hexagonal VTe₂ (vanadium ditelluride) [P6₃mc, hexagonal], +0.75% biaxial strain in the (0001) plane | BEEF-vdW | density of electronic states g(E) within roughly 0.2 eV on either side of the Fermi level: 0.839 states/eV per atom | spin polarisation of the electronic states near the Fermi level: 76.82 % | maximum atom-resolved spin moment: 1.369 μB
hexagonal PtSe₂ (platinum diselenide) [P6₃/mmc, hexagonal] | LDA | density of electronic states g(E) within roughly 0.2 eV on either side of the Fermi level: 0.564 states/eV per atom
monoclinic Hf₃Ta₂N₅ [C2/m, monoclinic], +3.6% biaxial strain in the (001) plane | r²SCAN | density of electronic states g(E) within roughly 0.2 eV on either side of the Fermi level: 0.299 states/eV per atom | strain-induced change in total energy: 46.77 meV/atom | mean in-plane normal stress in the tension-positive convention: 17.42 GPa
hexagonal SnSi₃ [P-6m2, hexagonal], +1% uniaxial strain along [0001], other dimensions held | r²SCAN | density of electronic states g(E) within roughly 0.2 eV on either side of the Fermi level: 0.097 states/eV per atom | strain-induced change in total energy: 1.267 meV/atom | stress along the uniaxial loading direction (positive for tension): 1.758 GPa
tetragonal Ba₃SrMg₄ [P4/mmm, tetragonal] | r2SCAN+D4 | density of electronic states g(E) within roughly 0.2 eV on either side of the Fermi level: 0.822 states/eV per atom
rhombohedral GeSi₈C [R3m, rhombohedral], at 16 GPa | SG4 | density of electronic states g(E) within roughly 0.2 eV on either side of the Fermi level: 0.141 states/eV per atom
hexagonal FeI₃ (iron(III) iodide) [P6₃/mcm, hexagonal], on the lattice of RuI3 | r2SCAN+rVV10 (remark: doubtful) | density of electronic states g(E) within roughly 0.2 eV on either side of the Fermi level: 0.584 states/eV per atom
orthorhombic SrCaIr₄Ge₄ [Cmmm, orthorhombic] | LDA | density of electronic states g(E) within roughly 0.2 eV on either side of the Fermi level: 0.275 states/eV per atom